Calculated properties

## monoclinic Cu2Ga2Se3S (C2), free carriers (electrons)
HSE06 with spin–orbit coupling results
maximum power factor divided by relaxation time at 300 K: 1.4 ×10¹⁰ W/(m K² s)
maximum power factor divided by relaxation time at 600 K: 3.9 ×10¹⁰ W/(m K² s)
maximum power factor divided by relaxation time at 900 K: 7.0 ×10¹⁰ W/(m K² s)